Simulation summary

r2SCAN run on YRh4In (F-43m) finished: distance to the convex hull = 51 meV per atom, cohesive energy E_c = 5.23 eV/atom, total DOS at the Fermi energy = 1.07 per eV per atom, γ_band = 15.06 mJ/(mol K²), density = 10.05 g/cm³
r2SCAN run on NiAu4Zn5 (P4/mmm, no. 123) finished: distance to the convex hull = 21 meV per atom, cohesive energy E_c = 2.79 eV/atom, total DOS at the Fermi energy = 0.29 per eV per atom, γ_band = 6.8 mJ/(mol K²), density = 13.16 g/cm³, formation energy per atom including spin-orbit coupling = -0.222 eV/atom
r2SCAN run on PdPtGe (P6_3mc, no. 186) finished: distance to the convex hull = 23 meV per atom, cohesive energy E_c = 5.03 eV/atom, total DOS at the Fermi energy = 0.32 per eV per atom, γ_band = 2.25 mJ/(mol K²), density = 12.95 g/cm³, formation energy per atom including spin-orbit coupling = -0.450 eV/atom
r2SCAN+rVV10 run on Sr2InBiP (P2_1/m, no. 11) finished: distance to the convex hull = 110 meV per atom, cohesive energy E_c = 3.41 eV/atom, total DOS at the Fermi energy = 0.41 per eV per atom, γ_band = 4.85 mJ/(mol K²), density = 5.27 g/cm³, formation energy per atom including spin-orbit coupling = -0.879 eV/atom
r2SCAN run on Cu2NbGe (P4/mmm, no. 123) finished: distance to the convex hull = 124 meV per atom, cohesive energy E_c = 4.66 eV/atom, total DOS at the Fermi energy = 0.38 per eV per atom, γ_band = 3.56 mJ/(mol K²), density = 8.65 g/cm³
r2SCAN run on Fe2NiRh (I4/mmm) finished: distance to the convex hull = 72 meV per atom, cohesive energy E_c = 4.97 eV/atom, total DOS at the Fermi energy = 0.80 per eV per atom, γ_band = 7.56 mJ/(mol K²), density = 9.11 g/cm³
r2SCAN run on K2AcIrO6 (C2/m, no. 12) finished: distance to the convex hull = 54 meV per atom, cohesive energy E_c = 4.74 eV/atom, total DOS at the Fermi energy = 0.56 per eV per atom, γ_band = 13.3 mJ/(mol K²), density = 6.10 g/cm³, formation energy per atom including spin-orbit coupling = -1.811 eV/atom
r2SCAN run on Sc2Ge (P4/nmm, no. 129) finished: distance to the convex hull = 57 meV per atom, cohesive energy E_c = 4.74 eV/atom, total DOS at the Fermi energy = 0.55 per eV per atom, γ_band = 3.87 mJ/(mol K²), density = 4.36 g/cm³
r2SCAN run on EuZnGeS4 (Fddd) finished: distance to the convex hull = 46 meV per atom, cohesive energy E_c = 3.89 eV/atom, total DOS at the Fermi energy = 0.43 per eV per atom, γ_band = 7.14 mJ/(mol K²), density = 4.35 g/cm³ [experimental value: EuZnGeS4 (orthorhombic): density 4.305 g/cm³ (single crystal, calculated from X-ray cell)]
r2SCAN run on Ca2RhGe2 (P4/mbm, no. 127) finished: distance to the convex hull = 92 meV per atom, cohesive energy E_c = 4.18 eV/atom, total DOS at the Fermi energy = 0.35 per eV per atom, γ_band = 4.10 mJ/(mol K²), density = 5.31 g/cm³
r2SCAN run on BaPdPtAu3 (P-6m2, no. 187) finished: distance to the convex hull = 27 meV per atom, cohesive energy E_c = 4.20 eV/atom, total DOS at the Fermi energy = 0.27 per eV per atom, γ_band = 3.78 mJ/(mol K²), density = 13.63 g/cm³, formation energy per atom including spin-orbit coupling = -0.519 eV/atom
r2SCAN run on KMg3(CO3)4 (R32, no. 155) finished: distance to the convex hull = 50 meV per atom, cohesive energy E_c = 5.53 eV/atom, total DOS at the Fermi energy = 0.35 per eV per atom, γ_band = 16.4 mJ/(mol K²), density = 2.73 g/cm³